According to r²SCAN+rVV10 and r²SCAN, TeSe₂ (P2₁, #4) has a second-order elastic constant C11 of 58.7 GPa, a second-order elastic constant C12 of 11.2 GPa, a second-order elastic constant C13 of 16.3 GPa, a second-order elastic constant C22 of 22.9 GPa, a second-order elastic constant C23 of 9.4 GPa and a second-order elastic constant C33 of 20.0 GPa. According to r2SCAN, LaMoBO₆ (P2₁/c, #14) has a second-order elastic constant C11 of 170 GPa, a second-order elastic constant C12 of 53.4 GPa, a second-order elastic constant C13 of 78.9 GPa, a second-order elastic constant C22 of 157 GPa, a second-order elastic constant C23 of 85.0 GPa and a second-order elastic constant C33 of 168 GPa. At the r2SCAN level, Fe₃Ga₂Si₃ (P1̄, #2) shows a second-order elastic constant C45 of -8.6 GPa, a second-order elastic constant C46 of 4.0 GPa and a second-order elastic constant C56 of -1.5 GPa. At the r²SCAN+U level, SrMo₃O₆(PO₄)₂ (P2₁/m, #11) shows a second-order elastic constant C46 of -10.0 GPa. According to r2SCAN, LaCoC₂ (Cc, #9) has a second-order elastic constant C46 of 5.2 GPa. According to r2SCAN, YCo2Al10 (Cmcm) has a second-order elastic constant C11 of 220 GPa, a second-order elastic constant C12 of 68.2 GPa, a second-order elastic constant C13 of 71.6 GPa, a second-order elastic constant C22 of 228 GPa, a second-order elastic constant C23 of 59.2 GPa and a second-order elastic constant C33 of 205 GPa. According to r2SCAN, La₂Fe₂B₂C (C2/m, #12) has a second-order elastic constant C11 of 216 GPa, a second-order elastic constant C12 of 55.4 GPa, a second-order elastic constant C13 of 52.4 GPa, a second-order elastic constant C22 of 198 GPa, a second-order elastic constant C23 of 52.8 GPa and a second-order elastic constant C33 of 139 GPa. At the r2SCAN level, CoIr₅ (Amm2, #38) shows a second-order elastic constant C44 of 168 GPa, a second-order elastic constant C55 of 92.0 GPa and a second-order elastic constant C66 of 107 GPa. According to r²SCAN+rVV10, La₃BiN (Pm3̄m, #221) has a second-order elastic constant C11 of 145 GPa, a second-order elastic constant C12 of 43.6 GPa and a second-order elastic constant C44 of 37.2 GPa. According to r2SCAN, Zr3SiC2 (P63/mmc) has a second-order elastic constant C11 of 331 GPa, a second-order elastic constant C12 of 92.5 GPa, a second-order elastic constant C13 of 105 GPa, a second-order elastic constant C33 of 313 GPa and a second-order elastic constant C44 of 133 GPa. According to r²SCAN+rVV10, MnMo2Se4S2 (Cc) has a second-order elastic constant C46 of -3.9 GPa. At the r²SCAN+rVV10 level, Na2TlInSe4 (I-4) shows a second-order elastic constant C16 of -0.2 GPa. At the r2SCAN level, TbRhZn (Pnma, #62) shows a second-order elastic constant C44 of 50.8 GPa, a second-order elastic constant C55 of 32.0 GPa and a second-order elastic constant C66 of 31.4 GPa. At the r2SCAN level, LaMgIn₅ (P4/mmm, #123) shows a second-order elastic constant C11 of 76.5 GPa, a second-order elastic constant C12 of 20.2 GPa, a second-order elastic constant C13 of 39.2 GPa, a second-order elastic constant C33 of 79.8 GPa, a second-order elastic constant C44 of 31.0 GPa and a second-order elastic constant C66 of 16.8 GPa. According to r2SCAN, WMo₃ (C2/m, #12) has a second-order elastic constant C46 of -0.2 GPa. According to r2SCAN, Ba₃Ge₆O₁₂N₂ (P3̄, #147) has a second-order elastic constant C11 of 133 GPa, a second-order elastic constant C12 of 55.4 GPa, a second-order elastic constant C13 of 35.4 GPa, a second-order elastic constant C33 of 94.7 GPa, a second-order elastic constant C44 of 29.4 GPa and a second-order elastic constant C14 of 12.2 GPa. According to r²SCAN+rVV10, C₁₄H₁₆FeN₂O₆ (P2₁/c, #14) has a second-order elastic constant C11 of 45.7 GPa, a second-order elastic constant C12 of 17.6 GPa, a second-order elastic constant C13 of 27.4 GPa, a second-order elastic constant C22 of 23.4 GPa, a second-order elastic constant C23 of 17.9 GPa and a second-order elastic constant C33 of 42.6 GPa. According to r2SCAN, Rh₂CuZn₃ (Cmmm, #65) has a second-order elastic constant C11 of 287 GPa, a second-order elastic constant C12 of 91.9 GPa, a second-order elastic constant C13 of 155 GPa, a second-order elastic constant C22 of 269 GPa, a second-order elastic constant C23 of 139 GPa and a second-order elastic constant C33 of 219 GPa. At the r2SCAN level, Zr₂Mn₃Al (C2/m, #12) shows a second-order elastic constant C46 of 4.1 GPa. At the r2SCAN level, SrIrAl₂ (Cmcm, #63) shows a second-order elastic constant C11 of 167 GPa, a second-order elastic constant C12 of 17.8 GPa, a second-order elastic constant C13 of 59.2 GPa, a second-order elastic constant C22 of 94.8 GPa, a second-order elastic constant C23 of 35.5 GPa and a second-order elastic constant C33 of 133 GPa. At the r2SCAN level, Ca₄In₃Ge (Pmm2, #25) shows a second-order elastic constant C11 of 61.0 GPa, a second-order elastic constant C12 of 32.8 GPa, a second-order elastic constant C13 of 29.9 GPa, a second-order elastic constant C22 of 49.5 GPa, a second-order elastic constant C23 of 17.8 GPa and a second-order elastic constant C33 of 81.6 GPa. At the r²SCAN+U+rVV10 level, CsCrBr3 (C2/c) shows a second-order elastic constant C46 of 0.6 GPa. According to r²SCAN+rVV10, HfZr₂Se₆ (P3̄m1, #164) has a second-order elastic constant C11 of 121 GPa, a second-order elastic constant C12 of 24.6 GPa, a second-order elastic constant C13 of 8.9 GPa, a second-order elastic constant C33 of 37.9 GPa, a second-order elastic constant C44 of 11.3 GPa and a second-order elastic constant C14 of -3.3 GPa. According to r²SCAN+rVV10, C15H11NOS2 (P-1) has a second-order elastic constant C45 of -0.6 GPa, a second-order elastic constant C46 of 0.2 GPa and a second-order elastic constant C56 of -1.9 GPa. According to r2SCAN, BaCa₂Ag₂ (Cmc2₁, #36) has a second-order elastic constant C44 of 10.8 GPa, a second-order elastic constant C55 of 12.5 GPa and a second-order elastic constant C66 of 11.2 GPa. According to r2SCAN, BaZnGa2Si (Imm2) has a second-order elastic constant C11 of 102 GPa, a second-order elastic constant C12 of 36.2 GPa, a second-order elastic constant C13 of 38.7 GPa, a second-order elastic constant C22 of 101 GPa, a second-order elastic constant C23 of 39.8 GPa and a second-order elastic constant C33 of 106 GPa. According to r²SCAN+rVV10, Ba(AsF6)2 (P1) has a second-order elastic constant C45 of -2.8 GPa, a second-order elastic constant C46 of 1.0 GPa and a second-order elastic constant C56 of -0.5 GPa. According to r²SCAN+rVV10, Sr₄AuBi₂Sb₂ (C2/m, #12) has a second-order elastic constant C11 of 45.9 GPa, a second-order elastic constant C12 of 22.0 GPa, a second-order elastic constant C13 of 24.7 GPa, a second-order elastic constant C22 of 73.1 GPa, a second-order elastic constant C23 of 20.9 GPa and a second-order elastic constant C33 of 64.1 GPa. According to r²SCAN+rVV10, PtNb₈S₂₀ (C2/m, #12) has a second-order elastic constant C46 of -11.6 GPa. According to r²SCAN+rVV10, La₆Bi₂Sb₃Se (C2/m, #12) has a second-order elastic constant C11 of 135 GPa, a second-order elastic constant C12 of 18.5 GPa, a second-order elastic constant C13 of 22.4 GPa, a second-order elastic constant C22 of 101 GPa, a second-order elastic constant C23 of 55.9 GPa and a second-order elastic constant C33 of 95.9 GPa. According to r2SCAN, Ca₄Mg₃H₁₄ (P6̄2m, #189) has a second-order elastic constant C11 of 93.2 GPa, a second-order elastic constant C12 of 24.5 GPa, a second-order elastic constant C13 of 32.1 GPa, a second-order elastic constant C33 of 86.6 GPa and a second-order elastic constant C44 of 40.5 GPa. At the r2SCAN level, beta-ZnP₂O₆ shows a second-order elastic constant C46 of -6.1 GPa.